Computed values

We ran r2SCAN+rVV10 on Fe2NbSb in P21/c and found that its net magnetic moment μ is 0.00 Bohr magnetons per atom.
When the XPS Ni 2p signal of NiIr3 in I4/mmm (reference: NiAl, in space group 221) is calculated with r2SCAN, the binding energy relative to the Fermi level is 852.20 eV, the XPS chemical shift is -0.60 eV, the initial-state contribution to the core-level shift is 0.11 eV and the final-state contribution to the core-level shift is -0.71 eV.
When Sr2FeAlO6 in Fm-3m is calculated with r2SCAN+U, the net magnetic moment μ is 0.00 Bohr magnetons per atom.
We ran r2SCAN on Cs2Li14Pb3O14 in Immm and found that its ⟨q_Bader⟩(Cs) is 0.80 e, its ⟨q_Bader⟩(Li) is 0.88 e, its ⟨q_Bader⟩(Pb) is 2.02 e and its ⟨q_Bader⟩(O) is -1.43 e.
When Sc2TiO5 in Cmc21 is calculated with r2SCAN, the pressure shift rate of the highest-frequency vibrational mode is 5.3 cm-1/GPa, the Gruneisen parameter of the highest phonon mode is 1.23, the minimum phonon Gruneisen parameter with a low-frequency cutoff of 50 cm-1 is -5.0 and the volumetric elastic modulus is 172 GPa.
We ran HSE06+SOC on electrons in NaSbF6 in Fm-3m and found that its Seebeck coefficient (1e+18 cm⁻³ doping, 900 K) is -612 uV/K, its Seebeck coefficient (1e+19 cm⁻³ doping, 900 K) is -415 uV/K, its Seebeck coefficient (1e+20 cm⁻³ doping, 900 K) is -223 uV/K and its Seebeck coefficient (1e+21 cm⁻³ doping, 900 K) is -74 uV/K.
When a phosphorus vacancy in ZnAlPSe in R3m is calculated with r2SCAN with HSE06 band edges (remark: further charges may be stable), the ZPL energy for hole capture by the 0 charge state is 1.48 eV, the relaxation energy for hole capture in charge state 0 is 0.52 eV, the avg. phonon energy (h⁺ capture at q = 0) is 25 meV, the lower bound on the Huang–Rhys factor S for hole capture in charge state 0 is 20.7, the classical activation barrier to radiationless hole capture at a centre of charge 0 is 0.44 eV and the Eem (radiative h⁺ capture, initial charge 0) is 0.96 eV.
We ran r2SCAN on Zr3TaAl2C2 in P3m1 (remark: metallic, and in good metals electrons carry most of the heat) and found that its Pugh's ductility index (B/G) is 1.39, its longitudinal sound velocity is 6.54 km/s, its transverse speed of sound is 3.96 km/s, its average acoustic velocity is 4.38 km/s, its θ_Debye is 512 K and its minimum lattice thermal conductivity is 1.2 W m⁻¹ K⁻¹.
When CuGeON in Pmc2_1 is calculated with r2SCAN, the elastic shear modulus is 48 GPa and the Young's modulus E is 119 GPa.
When MnNbVO6 in Cm is calculated with r2SCAN+U, the magnitude of the Nb quadrupole coupling constant is 56.2 MHz, the highest-frequency Nb NQR line is 9.37 MHz, the main component Vzz of the EFG tensor at V is -3.84 ×10²¹ V/m², the η of the EFG at V is 0.83, the magnitude of the V quadrupole coupling constant is 4.83 MHz and the highest-frequency V NQR line is 0.958 MHz.
When B-Fe-Ni metallic glass (35 at.% Fe and 30 at.% Ni, balance B) is calculated with r2SCAN (remark: a learned potential made the glass), the harmonic heat capacity at 100 K is 0.230 J/g·K, the harmonic heat capacity at 150 K is 0.337 J/g·K, the harmonic heat capacity at 200 K is 0.410 J/g·K, the harmonic heat capacity at 250 K is 0.460 J/g·K, the harmonic heat capacity at 300 K is 0.495 J/g·K and the harmonic heat capacity at 400 K is 0.538 J/g·K.
We ran r2SCAN+rVV10 on C6H10Cl2N2O in P-1 and found that its shortest H–O bond length is 0.99 Å, its shortest H–N bond length is 1.03 Å, its shortest C–H bond length is 1.08 Å, its shortest C–O bond length is 1.35 Å, its NN C–C separation is 1.38 Å and its shortest H–Cl bond length is 2.01 Å.
When MgMnV(PO4)2F2 in P-1 (at 600 K) is calculated with r2SCAN+U, the frequency at 50% cumulative lattice thermal conductivity for 100 nm grains is 102 cm-1 and the frequency at 90% cumulative lattice thermal conductivity for 100 nm grains is 340 cm-1.
We ran r2SCAN on LuVN2 in R-3m and found that its formation energy is -1.57 eV per atom.
When a (0001)-oriented surface of Sb2Se in P-3m1 (Sb termination above Sb and Se) is calculated with r2SCAN+rVV10, the surface relaxation Δz of the outer Sb atoms (relative to the slab center, outward positive) is 0.06 Å.
When La2STeH2 in P-3m1 (+2% uniaxial strain along [1-100]) is calculated with PBEsol+D3(BJ) (remark: doubtful), the hole conductivity effective mass (directional harmonic mean) is 0.627 m_e.
When Hf2Co2Al in Immm is calculated with r2SCAN, the color coordinate L* is 79, the a* (CIELAB colour) is 2, the b* coordinate in CIELAB colour space is 3 and the C* is 4.
We ran r2SCAN on CaIrAs in P2_13 and found that its electrical resistivity of a square nanowire 8 nm wide at 300 K (r2SCAN) is 71.2 μΩ·cm.
We ran PET-MAD-S 1.6 (machine-learned potential) on InGa2B2As5 in R3m and found that its bulk modulus B is 77 GPa.
We ran r2SCAN+SOC on conduction-band electrons in Ba3Sc4O9 in R-3m and found that its Seebeck coefficient (1e+18 cm⁻³ doping, 600 K) is -750 uV/K, its Seebeck coefficient (1e+19 cm⁻³ doping, 600 K) is -551 uV/K, its Seebeck coefficient (1e+20 cm⁻³ doping, 600 K) is -353 uV/K and its Seebeck coefficient (1e+21 cm⁻³ doping, 600 K) is -156 uV/K.
We ran r2SCAN on NpAmO5 in C2/c and found that its unsigned on-site spin magnetic moment (Np, w/ SOC) is 0.86 μ_B, its unsigned on-site spin magnetic moment (Am, w/ SOC) is 4.37 μ_B and its total spin magnetization with SOC is 3.89 μB per formula unit.
We ran r2SCAN+rVV10 with HSE06 band edges on a TaTe2(20-1) (C2/m) contact to ZnS(100) (F-43m) (remark: this method failed a lab check: a barrier's change between two metals on one substrate) and found that its Schottky barrier to the conduction band is 2.55 eV and its Schottky barrier to the valence band is 0.850 eV.
When Sr3La4O9 in Cc is calculated with r2SCAN, the highest polar longitudinal optical phonon frequency is 542 cm-1.
When K2Cr(CO3)(PO4) in P2_1/m is calculated with HSE06, the calculated E_gap is 4.73 eV.
We ran r2SCAN on FeRhAl2 in P4/mmm and found that its formation energy is -0.66 eV per atom.
We ran r2SCAN+rVV10 on Ag3VTe4 in P-43m and found that its Pugh's ductility index (B/G) is 2.66, its longitudinal sound velocity is 2.37 km/s, its transverse speed of sound is 1.19 km/s, its average acoustic velocity is 1.33 km/s, its θ_Debye is 126 K and its minimum lattice thermal conductivity is 0.26 W m⁻¹ K⁻¹.
We ran r2SCAN on Ti2Rh4Zn3 in P-3m1 and found that its elastic stiffness constant C11 is 304 GPa, its elastic stiffness constant C12 is 161 GPa, its elastic stiffness constant C13 is 117 GPa, its elastic stiffness constant C33 is 311 GPa, its elastic stiffness constant C44 is 52.7 GPa and its elastic stiffness constant C14 is 36.3 GPa.
When NbO in P4/nmm is calculated with r2SCAN, the average DOS within approximately ±0.2 eV of the Fermi level is 0.706 states/eV per atom and the average band velocity magnitude at EF is 3.351 10⁵ m/s.
When RhPt8 in I4/mmm (-0.75% uniaxial strain along [001]) is calculated with r2SCAN, the average DOS within approximately ±0.2 eV of the Fermi level is 1.807 states/eV per atom, the strain energy Es is 0.328 meV atom⁻¹ and the σ_uniaxial (tensile > 0) is -1.119 GPa.
We ran r2SCAN on YPd2O4 in I4_1/a and found that its net magnetic moment μ is 0.00 Bohr magnetons per atom.
We ran r2SCAN+U on Ba2FeTiO6 in Fm-3m and found that its O 2p orbital occupancy per atom is 5.1 and its barycentre of the filled part of the O 2p band referenced to the valence band edge Ev is -2.06 eV.
We ran r2SCAN+rVV10 with HSE06 band edges on a bilayer with MoxW1−xTe2 (x = 0.25) on top of MoS2 and found that its conduction band offset (Mo0.25W0.75Te2 relative to MoS2) is 0.501 eV.